Computed values

vdW-DF3-opt2 run on LaRuGe (space group P4/nmm) finished: volume of the unit cell = 130.3 Å³, number of atoms in the cell = 6, volume per atom = 21.71 Å³
GGA-PBEsol run on monoclinic Cd4S3Se (space group Pm) finished: volume of the unit cell = 205.0 Å³, number of formula units Z = 1